First-principles data

Task: estimate the DFT (r2SCAN) result for Y2AuIn8 (space group P4/mmm).
Answer: real part of the dielectric constant at a wavelength of 633 nm -16 and imaginary relative permittivity (2nk) at 633 nm 27

Task: estimate the DFT (r2SCAN) result for Pd15ZnBi4 (space group P4/mmm).
Answer: real part of the dielectric constant at a wavelength of 633 nm -6.4 and imaginary relative permittivity (2nk) at 633 nm 40

Q: What does DFT (r2SCAN) give for the lutetium nickel germanide LuNi$_2$Ge$_2$ (space group I4/mmm)?
A: The real part of the dielectric constant at a wavelength of 633 nm is -0.87 and the imaginary relative permittivity (2nk) at 633 nm is 10.

Task: estimate the DFT (r2SCAN) result for intermetallic Ni$_4$ZnSn (space group C2/m).
Answer: real part of the dielectric constant at a wavelength of 633 nm -5.9 and imaginary relative permittivity (2nk) at 633 nm 12

Task: estimate the DFT (r2SCAN) result for Ir2SnSb (space group Pmc21).
Answer: real part of the dielectric constant at a wavelength of 633 nm 2.0 and imaginary relative permittivity (2nk) at 633 nm 19

Q: What does DFT (r2SCAN) give for the lanthanum copper nitride La$_4$CuN (space group Pmmn)?
A: The real part of the dielectric constant at a wavelength of 633 nm is -3.4 and the imaginary relative permittivity (2nk) at 633 nm is 14.

Q: What does DFT (r2SCAN) give for intermetallic La$_2$Ni$_2$Zn (space group Cmmm)?
A: The real part of the dielectric constant at a wavelength of 633 nm is -8.0 and the imaginary relative permittivity (2nk) at 633 nm is 22.

Q: What does DFT (r2SCAN) give for intermetallic ScCuIn (space group P-62m)?
A: The real part of the dielectric constant at a wavelength of 633 nm is -0.81 and the imaginary relative permittivity (2nk) at 633 nm is 22.

Q: What does DFT (r2SCAN) give for intermetallic MgIn$_4$Sn (space group C2/c)?
A: The real part of the dielectric constant at a wavelength of 633 nm is -40 and the imaginary relative permittivity (2nk) at 633 nm is 21.

Q: What does DFT (r2SCAN) give for intermetallic CrFe$_3$ (space group Pm-3n)?
A: The real part of the dielectric constant at a wavelength of 633 nm is -3.1 and the imaginary relative permittivity (2nk) at 633 nm is 34.

Task: estimate the DFT (r2SCAN) result for intermetallic W$_2$Pd$_3$Pt$_4$ (space group C2/m).
Answer: real part of the dielectric constant at a wavelength of 633 nm 13 and imaginary relative permittivity (2nk) at 633 nm 35

Task: estimate the DFT (r2SCAN) result for intermetallic AgGaSn$_3$ (space group C2/m).
Answer: real part of the dielectric constant at a wavelength of 633 nm -15 and imaginary relative permittivity (2nk) at 633 nm 28

Task: estimate the DFT (r2SCAN) result for Nb$_3$C$_2$S (space group P6$_3$/mmc).
Answer: real part of the dielectric constant at a wavelength of 633 nm -15 and imaginary relative permittivity (2nk) at 633 nm 24

Q: What does DFT (r2SCAN) give for intermetallic NiIn$_4$ (space group Im-3m)?
A: The real part of the dielectric constant at a wavelength of 633 nm is -14 and the imaginary relative permittivity (2nk) at 633 nm is 14.

Task: estimate the DFT (r2SCAN) result for intermetallic Y$_8$Ru$_3$Au$_2$ (space group Cmmm).
Answer: real part of the dielectric constant at a wavelength of 633 nm 0.70 and imaginary relative permittivity (2nk) at 633 nm 17

Task: estimate the DFT (r2SCAN) result for intermetallic Ag$_6$GaAl$_5$ (space group C2/m).
Answer: real part of the dielectric constant at a wavelength of 633 nm -17 and imaginary relative permittivity (2nk) at 633 nm 19